Computed values

r²SCAN run on Mn2Pt8Zn (C2/m) finished: ρλ product along the least favorable axis = 21.8 ×10⁻¹⁶ Ω m²
r²SCAN run on MnCo2Pt8 (C2/m) finished: ρλ product along the least favorable axis = 17.3 ×10⁻¹⁶ Ω m², spin polarisation of the current = 37 %
r²SCAN run on NbNi4As2 (P42/mnm) finished: ρλ product along the least favorable axis = 19.9 ×10⁻¹⁶ Ω m²
r²SCAN run on LaCoNiAs2 (P4/nmm) finished: ρλ product along the least favorable axis = 27.2 ×10⁻¹⁶ Ω m², spin polarisation of the current = 12 %
r²SCAN run on MgZr2Ni9 (P4/mmm) finished: ρλ product along the least favorable axis = 36.8 ×10⁻¹⁶ Ω m², spin polarisation of the current = 7 %
r²SCAN run on Sr3Ca2Ga2 (C2/m) finished: ρλ product along the least favorable axis = 121 ×10⁻¹⁶ Ω m², spin polarisation of the current = -26 %
r²SCAN run on ErAgPb (P-62m) finished: ρλ product along the least favorable axis = 132 ×10⁻¹⁶ Ω m²
r²SCAN run on Pt2GaCrO8 (Cmmm) finished: ρλ product along the least favorable axis = 62.4 ×10⁻¹⁶ Ω m², spin polarisation of the current = 59 %